Calculations on a neutral Ru vacancy defect in SrRuZnP (P4/nmm, No. 129) (supercell size: 32 atoms, reference: pure elements) with HSE06 (remark: doubtful: it includes the strain energy of another functional's geometry) yield a formation energy E_f of 2.6 eV.
Calculations on Rb₂Mg₂S₃ (C2/m, No. 12) with r2SCAN+rVV10 yield an elastic constant C46 of -0.8 GPa.